1. melt-quenched amorphous Ni55Ta20Al10Si15 (at.%): r²SCAN (remark: a learned potential made the glass) dens. 9.948 g/cm³, energy of formation from the elements -0.350 eV atom⁻¹
2. Ti3CoS6 (R3), R3 order with 50% unlike pairs: r²SCAN crystallographic density Dx 3.774 g/cm³, nearest-neighbor distance averaged over all atoms 2.402 angstrom, unit-cell edge length a 5.921 angstrom, unit-cell edge length c 34.34 angstrom
3. Ta5Nb3AlGaGe2 (P1): r²SCAN crystallographic density Dx 11.67 g/cm³, nearest-neighbor distance averaged over all atoms 2.645 angstrom, unit-cell edge length a 5.150 angstrom, unit cell dimension b 6.274 angstrom, unit-cell edge length c 6.276 angstrom, average distance between Ta and its 15 nearest neighbours 3.070 angstrom
4. SrIr2O5 (Pbcm): r2SCAN+rVV10 crystallographic density Dx 9.82 g/cm³, E_hull (compound itself excluded from the hull) 45 meV/atom, E_coh 5.44 eV atom⁻¹, total DOS at the Fermi energy 0.35 per eV per atom
5. antiperovskite Ni3ZnC, +1.6% biaxial strain in the (001) plane: r²SCAN crystallographic density Dx 7.929 g/cm³, nearest-neighbor distance averaged over all atoms 2.026 angstrom, minimum distance from Zn to its nearest neighbors 2.646 angstrom, maximum distance from Zn to its first-shell neighbors 2.681 angstrom, (001) out-of-plane strain -1.063 %
6. CuAu-ordered CuAlS2, no spin: r2SCAN+rVV10 crystallographic density Dx 3.54 g/cm³, E_coh 4.46 eV atom⁻¹ [measured: CuAlS2 (chalcopyrite, I-42d): density 3.47 g/cm³]
7. LaIr2Si2 (I4/mmm): GGA-PBEsol crystallographic density Dx 11.16 g/cm³, total DOS at the Fermi energy 0.42 per eV per atom
8. Ca2PdZrO6 (P2_1/m): r²SCAN crystallographic density Dx 5.10 g/cm³, E_hull (compound itself excluded from the hull) 24 meV/atom, E_coh 5.72 eV atom⁻¹
9. amorphous In42Zn40Mg18 oxide: r2SCAN+rVV10 (remark: a learned potential made the glass) dens. 5.748 g/cm³, Young's modulus of elasticity 104.888 GPa, cation coordination number (mean) 4.752, average distance between bonded atoms 2.069 angstrom, energy of formation from the elements -1.849 eV atom⁻¹
10. BN (F-43m): r2SCAN+rVV10 crystallographic density Dx 3.513 g/cm³, nearest-neighbor distance averaged over all atoms 1.562 angstrom, unit-cell edge length a 3.607 angstrom, smallest separation between any boron atom and another atom 1.562 angstrom [measured: density 3.47 g/cm³ (zinc blende (c-BN)), a = 3.615 Å (zincblende, 298 K)]
11. CdSc2SeTe3 (P1): r²SCAN crystallographic density Dx 4.430 g/cm³, nearest-neighbor distance averaged over all atoms 2.686 angstrom, unit-cell edge length a 6.252 angstrom, unit cell dimension b 6.346 angstrom, unit-cell edge length c 7.674 angstrom, mean distance between the cadmium site and the 4 closest atoms 2.808 angstrom
12. VO (Pm-3m): r²SCAN crystallographic density Dx 5.62 g/cm³, E_coh 5.95 eV atom⁻¹, total DOS at the Fermi energy 0.488 per eV per atom [measured: VO (Fm-3m): density 5.76 g/cm³ (288 to 298 K), cohesive energy 1195 kJ/mol (heats of formation)]
13. Cr4GaGeC2 (P-6m2): r²SCAN crystallographic density Dx 6.54 g/cm³, E_hull (compound itself excluded from the hull) 3 meV/atom, E_coh 4.56 eV atom⁻¹, total DOS at the Fermi energy 0.53 per eV per atom
14. CaIn2TiO6 (R3): r²SCAN crystallographic density Dx 5.63 g/cm³, E_hull (compound itself excluded from the hull) 88 meV/atom, E_coh 5.42 eV atom⁻¹
15. Rb2Cu2SSe (Amm2): HSE crystallographic density Dx 3.474 g/cm³, nearest-neighbor distance averaged over all atoms 2.597 angstrom, unit-cell edge length a 5.109 angstrom, unit cell dimension b 5.133 angstrom, unit-cell edge length c 14.91 angstrom, average distance between Rb and its 9 nearest neighbours 3.613 angstrom
16. Ag2HgSnTe3S (P1): r2SCAN+rVV10 crystallographic density Dx 6.47 g/cm³, E_hull (compound itself excluded from the hull) 42 meV/atom, E_coh 2.81 eV atom⁻¹
17. PbBi2Nb2O9 (I4/mmm): r²SCAN crystallographic density Dx 8.38 g/cm³
18. Zr2GeO2 (P-1): r²SCAN crystallographic density Dx 6.39 g/cm³, E_hull (compound itself excluded from the hull) 62 meV/atom, E_coh 6.72 eV atom⁻¹, total DOS at the Fermi energy 0.15 per eV per atom
19. LuScAs2 (P6_3mc): r²SCAN crystallographic density Dx 6.97 g/cm³, E_hull (compound itself excluded from the hull) 56 meV/atom, E_coh 5.11 eV atom⁻¹, total DOS at the Fermi energy 0.10 per eV per atom
20. TaVSe5 (P-1): GGA-PBEsol crystallographic density Dx 7.039 g/cm³, nearest-neighbor distance averaged over all atoms 2.436 angstrom, unit-cell edge length a 5.792 angstrom, unit cell dimension b 7.156 angstrom, unit-cell edge length c 7.905 angstrom, first-shell ⟨d⟩ at the Se site 2.486 angstrom
21. CaTc2Ge2 (C2/m), no spin: r²SCAN crystallographic density Dx 6.93 g/cm³, E_coh 4.82 eV atom⁻¹, total DOS at the Fermi energy 0.576 per eV per atom
22. glassy SiO0.24N1.17: r2SCAN+rVV10 (remark: a learned potential made the glass) mass density ρm 2.96 g/cm³
23. AuBO2 (P2_1/c): r²SCAN crystallographic density Dx 7.61 g/cm³, E_hull (compound itself excluded from the hull) 88 meV/atom, E_coh 5.36 eV atom⁻¹
24. Cu2ZnGeS4 (P-42m): r²SCAN crystallographic density Dx 4.413 g/cm³, nearest-neighbor distance averaged over all atoms 2.279 angstrom, unit-cell edge length a 5.272 angstrom, unit-cell edge length c 5.326 angstrom, mean distance between the germanium site and the 4 closest atoms 2.266 angstrom [measured: Cu2ZnGeS4 (wurtz-stannite, Pmn21): density 4.346 g/cm³ (300 K, X-ray)]